Computed values

Li7Sn2 in Cmmm, #65 was studied in DFT-r2SCAN, where its resistivity times mean free path along worst axis equals 129 ×10⁻¹⁶ Ω m².

Within DFT-r2SCAN, Ba6Ag2Au in P21/c, #14 is found to have a nearest neighbours (Ba–Au) of 3.18 Å and a nearest neighbours (Ba–Ag) of 3.43 Å.

KCuTe in P-6m2, #187 was studied in DFT-r2SCAN (remark: without LO-TO splitting), where its highest zone-center phonon frequency equals 181 cm-1.

Within DFT-r2SCAN, Sc2Pt4GaSn in Amm2, #38 is found to have an interband ε2 (0.5 eV) of 31, an interband ε2 (0.75 eV) of 23, an interband ε2 (1 eV) of 27, an interband ε2 (1.25 eV) of 28, an interband ε2 (1.5 eV) of 26 and an interband ε2 (2 eV) of 20.